Calculated properties

PBEsol predicts that Zr5Ge3 [P63/mcm, #193] has a volume of the conventional unit cell of 309.0 Å³ and a number of formula units Z of 2.

r²SCAN+rVV10 predicts that A-type Gd2O3 has a volume of the unit cell (5 atoms) of 70.20 Å³.

PBE predicts that SrRu2Ge2 [I4/mmm, #139] has a volume of the unit cell (10 atoms) of 196.2 Å³ and a volume per atom of 19.62 Å³.

r²SCAN gives Sc4AgInGa2 [R-3m, #166] a unit cell volume (hexagonal axes, 24 atoms) of 480.0 Å³ and a volume per atom of 20.00 Å³.